Task: estimate the DFT (r2SCAN) result for Th6Mn23-type Zr6Fe23(1 1 0) surface [Fm-3m, #225] (terminated by half a layer of Fe over Zr2Fe11).
Answer: work function φ 4.2 eV

Q: What does DFT (r2SCAN) give for antiperovskite Sc3InN(1 1 0) surface [Pm-3m, #221] (terminated by half a layer of Sc over ScInN)?
A: The work function φ is 2.8 eV.

Q: What does DFT (r2SCAN) give for the (101) surface of ThRu2B2 [Fddd]?
A: The work function φ is 4.0 eV.

Task: estimate the DFT (r2SCAN) result for CuNiO2(1 0 0) surface [C2/m, #12] (9.7 Å film) (remark: doubtful).
Answer: work function φ 4.6 eV

Q: What does DFT (r2SCAN) give for Zr6Ni7Sn6(11-20) surface [P3m1, #156] (no spin)?
A: The work function φ is 4.1 eV.

Q: What does DFT (r2SCAN) give for Ba3Au2(10-11) surface [R-3, #148] (terminated by BaAu over Ba)?
A: The work function φ is 2.5 eV.

Q: What does DFT (r2SCAN) give for IrCoCuAl(1 1 0) surface [F-43m, #216] (8.2 Å film)?
A: The work function φ is 4.8 eV.

Task: estimate the DFT (r2SCAN) result for the (1 1 1) surface of Ni3O2(BO3) [Pbam, #55].
Answer: work function φ 5.4 eV

Task: estimate the r2SCAN+rVV10 result for La3ZnO(1 0 1) surface [Imma, #74] (terminated by La over La2O2).
Answer: work function φ 2.9 eV

Q: What does DFT (r2SCAN) give for the (112) surface of FePd3 [I4/mmm] (ending in FePd3 over FePd3)?
A: The work function φ is 4.8 eV.

Task: estimate the DFT (r2SCAN) result for the (001) surface of LiSr3IrO6 [C2/c] (ending in Sr over O).
Answer: work function φ 2.4 eV

Q: What does DFT-PBEsol give for a slab cut parallel to the (10-10) plane of Sr2Zn6Ga3 (about 13 Å thick (on the ordered crystal's own axes), with In for the outermost Ga)?
A: The work function φ is 3.5 eV.

Q: What does DFT (r2SCAN) give for the (001) surface of WRu6Al5 [Cmmm] (ending in 3 Ru over WAl2)?
A: The work function φ is 4.1 eV.

Q: What does r2SCAN+rVV10 give for the (105) surface of NaSn4Te5 [Immm]?
A: The work function φ is 4.6 eV.

Task: estimate the DFT (r2SCAN) result for Zr3Pd4Bi2Sb2(1 0 1) surface [I-42m, #121] (terminated by half a layer of Bi over Pd).
Answer: work function φ 4.1 eV

Q: What does DFT (r2SCAN) give for Cr3Si-type Nb3Si(1 1 0) surface (terminated by half a layer of Si over Nb)?
A: The work function φ is 4.2 eV.

Task: estimate the HISS result for TiTa5(1 0 0) surface [P21/m, #11] (10.7 Å film).
Answer: work function φ 3.9 eV

Q: What does DFT (LDA) give for NbPd2Al3(1 0 1) surface [P4/mmm, #123] (5.6 Å film)?
A: The work function φ is 4.5 eV.

Q: What does DFT (LDA) give for a sheet of MnS2 [P63mc] (4 layers)?
A: The work function φ is 6.0 eV.

Q: What does r2SCAN+SOC give for the (100) surface of RhCuSe4 [P2/m] (19.2 Å film)?
A: The work function φ is 5.9 eV.

Q: What does DFT (r2SCAN) give for ZrTiIr(1 2 1) surface [Imma, #74]?
A: The work function φ is 3.7 eV.

Q: What does DFT (r2SCAN) give for the (001) surface of BaAl4 [I4/mmm] (ending in Al over 2 Al)?
A: The work function φ is 4.0 eV.

Task: estimate the DFT (r2SCAN) result for the (010) surface of CaRh2B2 [Fddd] (ending in B over CaRh2).
Answer: work function φ 4.2 eV

Task: estimate the DFT (r2SCAN) result for Sc8As4S3(1 1 0) surface [C2/m, #12] (terminated by 3 Sc (out of 4 Sc) over As2S2).
Answer: work function φ 3.0 eV